First-principles data

Calculations on an AgGaTe2(110)/cubic CdSe(110) stack with r²SCAN+rVV10 yield an interfacial work of separation of 0.80 J/m2, a closest approach of atoms across the junction of 2.45 Å and a dipole at the interface of -0.13 eV.